Task: estimate the r2SCAN+U result for BaCoO2 in P3121.
Answer: magnetic moment 0.0 Bohr magnetons per atom

Task: estimate the r²SCAN result for Y2CoGaC in #123.
Answer: ρλ figure of merit along the worst transport axis 28.7 ×10⁻¹⁶ Ω m²

Task: estimate the r²SCAN result for HoSF in #129.
Answer: ω_max 435 1/cm, frequency of the highest longitudinal optical (LO) mode at the Γ point 431 1/cm, phonon band center 222 1/cm, Debye characteristic temperature from the first moment of the phonon spectrum 427 K, largest phonon band gap 8 1/cm and ZPE 41.4 meV/atom

Q: What does r2SCAN-L give for an antimony atom occupying a phosphorus lattice site (Sb(P)) (site 5 of 6) in ordered Ta0.25Nb0.75As0.25P0.75 in #8 (1/12 substitution)?
A: The average DOS within approximately ±0.4 eV of the Fermi level is 0.262 states/eV per atom.

Task: estimate the r2SCAN+U result for Ni2Co3Te3O16 in Cm.
Answer: number of electrons in occupied 3d states per Ni atom 8.2, VBM-referenced center of mass of the occupied Ni 3d partial DOS -2.91 eV, number of electrons in occupied 3d states per Co atom 7.0, VBM-referenced center of mass of the occupied Co 3d partial DOS -3.43 eV, number of electrons in occupied 5s states per Te atom 0.8 and VBM-referenced center of mass of the occupied Te 5s partial DOS -10.55 eV

Task: estimate the r²SCAN result for MgGa2SnN4 in I-4.
Answer: volume per atom 13 A^3/atom

Task: estimate the HSE06 result for BAs(111)B (F-43m) on a BeS(111)A (F-43m) substrate, fit 4 (remark: not checked against measurements).
Answer: valence band step from the substrate to the film 1.92 eV

Q: What does r²SCAN give for CaAg(SeO3)2 in #15?
A: The Vzz at the Ag nucleus is 4.55 ×10²¹ V/m², the (Vxx − Vyy)/Vzz at the Ag site is 0.65, the Vzz at the Ca nucleus is -2.93 ×10²¹ V/m², the (Vxx − Vyy)/Vzz at the Ca site is 0.12, the Ca quadrupolar coupling constant CQ (absolute value) is 2.89 MHz and the highest ν_NQR(Ca) is 0.619 MHz.

Task: estimate the r²SCAN result for ordered Ba0.5Sr0.5RhSn in #99.
Answer: average Bader volume of Ba 31.7 Å³, average Bader volume of Sr 22.7 Å³, average Bader volume of Rh 22.3 Å³ and average Bader volume of Sn 33.6 Å³

Task: estimate the r2SCAN+rVV10 result for AgAlTe2(101) (I-42d) with an Au(111) (Fm-3m) overlayer (remark: this method failed a lab check: work of separation).
Answer: ideal work of separation 0.938 J m-2

Q: What does PBEsol give for Sr7Ni2Pd15 in #164 (remark: the magnetic order is undecided)?
A: The max. atomic moment is 0.53 Bohr magnetons, the Js is 0.00 T, the abs(P(EF)) is 0.00 % and the energetic preference for ferromagnetism over the lowest-lying alternative ordering is -1 meV per magnetic atom.

Task: estimate the r²SCAN result for the zinc-arsenic pair (Zn(Ga)–As(N)) in GaN (remark: As_N–Zn_Ga can rearrange into a lower defect).
Answer: metastable ε(+1/+2) − Ev -0.35 eV